{"compound": "β-PbO", "space_group": "Pbcm", "method": "r2SCAN meta-GGA", "energy of the lowest opposite-spin conduction state above the conduction band minimum [eV]": 0.00, "CB to CB+1 separation ΔE at the CBM k-point [eV]": 0.19, "minimum splitting between the top two valence bands near the VBM [eV]": 0.05, "effective hole mass m_h* along the direction of smallest mass [m_e]": 3.23, "maximum eigenvalue of the hole effective-mass tensor [m_e]": 3.72, "magnitude of the exchange splitting of the valence band edge [eV]": 0.00}
{"compound": "monoclinic Mg3SeS2", "space_group": "Cc", "method": "a calculation of effective masses (r2SCAN on HSE06's structure, without spin-orbit coupling)", "energy of the lowest opposite-spin conduction state above the conduction band minimum [eV]": 0.00, "CB to CB+1 separation ΔE at the CBM k-point [eV]": 1.64, "minimum splitting between the top two valence bands near the VBM [eV]": 0.01, "effective hole mass m_h* along the direction of smallest mass [m_e]": 0.82, "maximum eigenvalue of the hole effective-mass tensor [m_e]": 5.90, "magnitude of the exchange splitting of the valence band edge [eV]": 0.00}